First-principles data

Formula & Symmetry & Theory & Result \\
\hline
TiFe4Au & F-43m & EAM (force field) & unit-cell volume 318.0 Å³; number of atoms in the cell 24 \\
HfTaC$_2$ & P4/mmm & r2SCAN & unit-cell volume 46.86 Å³; number of atoms in the cell 4; volume per atom 11.71 Å³ \\
Ag$_2$HgSiS$_2$Se$_2$ & C2 & r2SCAN & unit cell volume 382.4 Å³; number of atoms in the cell 16 \\
AlTaO4 & F-43m & OFR2 & cell volume 570.2 Å³; number of atoms in the cell 24 \\